First-principles data

Q: What does r²SCAN+U+rVV10 give for LiMnH4P4O14 (space group P-1, no. 2)?
A: The hole mass (at 2° from [101]) is 30 m_e.

Q: What does r²SCAN give for Cs3Rh2O4 (space group Cmcm)?
A: The hole mass (along c) is 1.6 m_e, the hole mass (along b) is 12 m_e and the hole mass (along a) is 19 m_e.

Q: What does r²SCAN+U give for SrV2O4 (space group Pmmn, no. 59)?
A: The hole mass (along c) is 2.0 m_e and the hole mass (along a) is 3.3 m_e.

Q: What does r²SCAN give for aluminium tantalate (space group P21/c, no. 14)?
A: The hole mass (at 17° from c) is 1.7 m_e, the hole mass (along b) is 2.0 m_e and the hole mass (at 17° from the normal to the bc plane) is 5.4 m_e.

Q: What does r²SCAN give for LiBaIrF6 (space group P312, no. 149)?
A: The hole mass (along c) is 33 m_e.

Q: What does r²SCAN+rVV10 give for K3SmAs2S8 (space group C2/c, no. 15)?
A: The hole mass (at 9° from the normal to the bc plane) is 0.97 m_e, the hole mass (along b) is 1.0 m_e and the hole mass (at 9° from c) is 4.8 m_e.

Q: What does r²SCAN+rVV10 give for C10H10Br2Cl4CoN2 (space group P-1)?
A: The hole mass (along a) is 28 m_e.

Q: What does r²SCAN give for Mg2ZnAsN (space group P4/mmm)?
A: The hole mass (in the ab plane) is 0.30 m_e and the hole mass (along c) is 0.45 m_e.